Formula & Space group & Theory & Result \\
\hline
Na$_4$HgPdF$_8$ & Cmmm, No. 65 & r2SCAN & unit-cell volume (28 atoms) 393.4 Å³ \\
bismuth monoselenide & Cmcm, No. 63 & r2SCAN+D4 & unit-cell volume (8 atoms) 221.5 Å³ \\